DFT results

C2 O6 Ti1 in P21/c, no. 14
functional: r2SCAN
C44: 18.5 GPa
C55: 13.3 GPa
C66: 63.3 GPa
C15: 23.6 GPa
C25: 16.1 GPa
C35: 7.4 GPa

Cs3Ca2I2Br5 in I4/mmm
functional: r2SCAN
net magnetization: 0.0 μB per atom

BaSm2S4 in Pnma, (100) surface, ending in Ba over S, from the bulk band edges
functional: r²SCAN+rVV10
remark: 4f levels left out
VBM depth below vacuum: 4.5 eV

Ca3 Mg1 Pd3 in Cmcm, no. 63
functional: r2SCAN
C44: 30.4 GPa
C55: 24.2 GPa
C66: 28.5 GPa

chalcopyrite CuGaTe2
functional: r²SCANh
E_form: -0.4 eV per atom
experiment: formation enthalpy -168.2 kJ/mol

C28H16N10NiS4 in I-4, no. 82
functional: r²SCAN+rVV10
energy above hull (E_hull): 268 meV per atom
atomization energy per atom: 5.30 eV per atom
ρ_calc: 1.68 g/cc

N4 Ti3 Zr1 in Cmmm, no. 65
functional: r2SCAN
C44: 158 GPa
C55: 225 GPa
C66: 154 GPa

Ta2OsAl3 in P63/mmc
functional: r²SCAN, from the Fermi surface
average plasma frequency ω_p: 3.49 eV

Mg1 P4 Si2 Sr1 in I-4, no. 82
functional: r²SCAN shifted to the HSE06 gap
theoretical energy difference ΔE (absorption onset minus band gap): 0.31 eV
direct absorption onset at α = 10 μm⁻¹: 2.56 eV
α_dir(589 nm): 0.98 per μm
ideal solar cell efficiency η (thickness L = 0.5 μm, direct absorption): 20.0 %

Ir6 Mn1 Sc5 in Immm, no. 71
functional: r2SCAN
n(Sc 3d) per atom summed over filled states: 1.9
barycentre of the filled part of the Sc 3d band referenced to the Fermi energy: -2.87 eV
n(Mn 3d) per atom summed over filled states: 5.5
barycentre of the filled part of the Mn 3d band referenced to the Fermi energy: -2.89 eV
n(Ir 5d) per atom summed over filled states: 8.1
barycentre of the filled part of the Ir 5d band referenced to the Fermi energy: -2.88 eV

Br3 Cd1 Tl1(102) in Pnma, no. 62, Tl termination above Br, from the bulk band edges
functional: HSE06
CBM depth below vacuum: 2.9 eV

Zr2Ir3Cd2 in R-3m, +1.2% uniaxial strain along [1-100]
functional: PET-OMat-S (machine-learned potential)
lowest zone-center optical phonon frequency (negative if imaginary): 63.07 cm-1

Ag1 Cu1 F4 in I4/mcm, no. 140
functional: r²SCAN+U
main component V_zz of the EFG tensor at F: -9.73 ×10²¹ V/m²
electric field gradient asymmetry η at the fluorine nucleus: 0.79

Sr3Cu4As4 in P-3m1
functional: r2SCAN
(ρλ)_max (worst transport axis): 661 ×10⁻¹⁶ Ω m²

Ca3 Hf4 O12 Sr1 in Pm, no. 6, lithium substituting for calcium (LiCa), 1b site (0.98, 0.5, 0.91)
functional: r²SCAN with HSE06 band edges
spectral width of the emission at T = 300 K (e⁻ capture, initial q = 0): 0.68 eV

Ga2 S1 Te2 in Imm2, no. 44, mobile holes (h⁺)
functional: HSE06+SOC
900 K Seebeck coefficient when doped to 1e+18 carriers per cubic centimeter: 681 uV/K
900 K Seebeck coefficient when doped to 1e+19 carriers per cubic centimeter: 484 uV/K
900 K Seebeck coefficient when doped to 1e+20 carriers per cubic centimeter: 295 uV/K
900 K Seebeck coefficient when doped to 1e+21 carriers per cubic centimeter: 141 uV/K

N1 Ta1 Ti3 in Pm-3m, no. 221
functional: r2SCAN
volume per atom: 14 Å3/atom

MgMoO4·H2O in P-1, no. 2, mobile electrons
functional: r²SCAN+SOC
remark: The electrons are so heavy that they may hop rather than move in bands, which the calculation assumes
600 K Seebeck coefficient when doped to 1e+18 carriers per cubic centimeter: -788 uV/K
600 K Seebeck coefficient when doped to 1e+19 carriers per cubic centimeter: -589 uV/K
600 K Seebeck coefficient when doped to 1e+20 carriers per cubic centimeter: -391 uV/K
600 K Seebeck coefficient when doped to 1e+21 carriers per cubic centimeter: -197 uV/K

Ba2 In2 O6 Sr1(001) in I4/mmm, no. 139, O termination above Ba, from the bulk band edges
functional: r2SCAN
CBM depth below vacuum: 2.7 eV

Au6 Ge2 Sr1 in C2/m, no. 12
functional: r2SCAN
nearest-neighbour Ge–Ge distance: 2.51 angstrom
NN Au–Ge separation: 2.64 angstrom
nearest-neighbour Au–Au distance: 2.72 angstrom
NN Sr–Au separation: 3.29 angstrom

N1 O1 Ti4 in P2/m, no. 10, lattice parameters set to Ti4CO values
functional: PBEsol
lowest zone-center optical phonon frequency (negative if imaginary): 164.5 cm-1

Ca5 O6 Zn1 in C2/m, no. 12, zinc self-interstitial (Zn_i)
functional: r²SCAN with HSE06 band edges
remark: further charges may be stable
number of unpaired electrons in the +2 charge state: 0.00
number of unpaired electrons in the +1 charge state: 1
number of unpaired electrons in the 0 charge state: 0.00

Au1 Ga1 Se2 in P42/m, no. 84
functional: r2SCAN
CBM effective mass: 0.76 m_0

F7 Ir1 Y1(100) in P21/c, no. 14, F termination above F
functional: r2SCAN
surface energy σ: 0.3 J/m^2

P1 Pr1 S4 in I41/acd, no. 142
functional: r2SCAN
VB1–VB2 splitting: 0.00 eV

MgCdTe2 in P-4m2, (100) surface, ending in half a plane of CdTe over MgTe, from the bulk band edges
functional: HSE06
CBM depth below vacuum: 3.8 eV

C4H4BrN2NaO3 in C2/c, no. 15
functional: r²SCAN+rVV10
C44: 6.3 GPa
C55: 20.6 GPa
C66: 10.6 GPa
C15: -7.3 GPa
C25: -1.4 GPa
C35: -7.3 GPa

Ba3O2 in I41md
functional: MACE-MPA-0 (machine-learned potential)
lowest zone-center optical phonon frequency (negative if imaginary): 20.09 cm-1

Al1 Au2 Te3 in Cc, no. 9
functional: r²SCAN+rVV10
theoretical band gap: 0.0 eV

Ga1 Pd7 in Fm-3m, no. 225
functional: r2SCAN
colour parameter L*: 85
a* value: 0.00
CIE b*: 6
C*: 6

Cd1 Cl6 Tl1 Tm1 in P-31c, no. 163
functional: r²SCAN+rVV10 shifted to the HSE06 gap
long-wavelength refractive index: 1.80
optical permittivity ε_opt: 3.25
refractive index at a wavelength of 589 nm: 1.84
optical anisotropy Δn in the long-wavelength limit: 0.005
refractive-index anisotropy at 589 nm: 0.005
Abbe no.: 31

Al1 Ga4 Li1 Te8 in P-42m, no. 111
functional: r²SCAN+rVV10
mean Bader atomic volume of lithium: 3.9 Å³
mean Bader atomic volume of gallium: 18.2 Å³
mean Bader atomic volume of aluminum: 8.8 Å³
mean Bader atomic volume of tellurium: 42.9 Å³